Computed values

Compound & Symmetry & Functional & Result \\
\hline
ordered Hg0.5Zn0.5S0.25Se0.75 & #160 & r2SCAN+D3(BJ)+SOC & formation energy from the elements -0.53 eV per atom \\
GaLaC & #12 & DFT (r2SCAN) & N_5d(EF) of La in states/(eV·La atom) 0.32; N_4f(EF) of La in states/(eV·La atom) 0.062; N_4s(EF) of Ga in states/(eV·Ga atom) 0.005; N_4p(EF) of Ga in states/(eV·Ga atom) 0.11; N_2p(EF) of C in states/(eV·C atom) 0.12 \\